With r2SCAN, we obtain for tetragonal VCo$_5$Ga$_2$ [I4/mmm, tetragonal] a plasma frequency of 3.31 eV, a rms Fermi velocity of 2.81 ×10⁵ m/s, a resistivity times mean free path of 16.2 ×10⁻¹⁶ Ω m², a lowest plasma frequency of 2.40 eV, a highest plasma frequency of 3.69 eV and a resistivity times mean free path along best axis of 13.1 ×10⁻¹⁶ Ω m².